First-principles data

## FeB-type YNi [Pnma]
r²SCAN results
solar absorptance of a flat surface: 39 %
localized surface plasmon resonance quality factor −ε1/ε2 at 633 nm: 0.19
reflectance (633 nm): 59 %
light transmittance τv of a layer of thickness 10 nm under daylight illumination: 23 %
difference in %R between polarizations (λ = 633 nm): 4 points
imaginary part of the interband dielectric function averaged over 800–2500 nm: 39.5

## Ca6IrHg3 [#71]
r²SCAN results
mass per unit volume: 6.06 g cm⁻³
atomisation energy per atom: 2.57 eV per atom
total DOS at the Fermi energy: 0.57 per eV per atom

## TiAgGa2 [P-6m2]
GGA-PBEsol results
B0: 114 GPa

## NaAgCl2 [P4/mmm]
GGA-PBEsol results
atomic volume: 20.8 Å³/atom

## BaCdSn2Se6 [#1]
HSE results
calculated energy gap: 2.03 eV

## TiTaRe2 [#99]
GGA-PBEsol results
enthalpy of formation: -0.21 eV per atom

## MnRuAs [#129]
r²SCAN results
maximum on-site magnetic moment: 3.95 μ_B
saturation magnetization: 0.00 T
modulus of the electron spin polarization P(EF): 0.0 %
energy of the lowest non-ferromagnetic order relative to the ferromagnetic state: -47 meV per magnetic atom
experiment: MnRuAs (Fe2P type, P-62m): saturation moment per atom = 1.3 μB

## HgZnS2 [P3m1], at 2 GPa
GGA-PBEsol results
lowest zone-center optical phonon frequency (negative if imaginary): 32.07 1/cm

## delta′-LiAl3
GGA-PBEsol results
atomic volume: 16.0 Å³/atom

## KBSe2 [#15]
r²SCAN+rVV10 results
atomic volume: 24.6 Å³/atom

## Na2RuVO6 [#1]
r²SCAN+U results
atomic volume: 10.7 Å³/atom

## ordered CdS0.5Se0.5 [#115]
revTPSS results
calculated energy gap: 0.91 eV